Computed values

[r²SCAN] ordered Sr₀.₅Ca₀.₅MgF₄ (space group I-4): maximum polar LO phonon wavenumber = 601 1/cm
[TASK] ordered In₀.₅Ga₀.₃₇₅Al₀.₁₂₅As (space group P-4m2), [110] axis strained by +3%, remaining dimensions unchanged: calculated Eg (direct) = 0.805 eV
[r²SCAN] Be₂Gd₂GeO₇ (space group P-42₁m): K/μ = 1.91, speed of longitudinal sound waves = 6.59 km s⁻¹, transverse sound velocity = 3.66 km s⁻¹, average sound velocity = 4.08 km s⁻¹, ΘD = 543 K, minimum lattice contribution to the thermal conductivity = 1.5 W/(m K)
[r²SCAN+rVV10] Y₂PTe (space group R3m): interband ε2 at 0.5 eV = 0.00, interband ε2 at 0.75 eV = 0.00, interband ε2 at 1 eV = 0.15, interband ε2 at 1.25 eV = 2.7, interband ε2 at 1.5 eV = 5.8, interband ε2 at 2 eV = 11
[r²SCAN] SnPdSe (space group Pca2₁): Pd 4d partial density of states at the Fermi level per eV per Pd atom = 0.030, Sn 5s partial density of states at the Fermi level per eV per Sn atom = 0.009, Sn 5p partial density of states at the Fermi level per eV per Sn atom = 0.035, Se 4p partial density of states at the Fermi level per eV per Se atom = 0.063
[r²SCAN] ZrSiSe (space group P4/nmm): electron-phonon resistivity at 300 K = 21.0 μΩ-cm
[r²SCAN] AlMnRh₂ (space group Fm-3m), (111)-oriented surface, terminated by half a plane of Mn, with Rh beneath: surface energy per unit area = 2.45 J m⁻²
[HSE06] MnCaF₆ (space group Fm-3m), (311)-oriented surface, F-terminated, with half a plane of Ca and 2 F beneath, from the bulk band edges: CBM depth below vacuum = 5.55 eV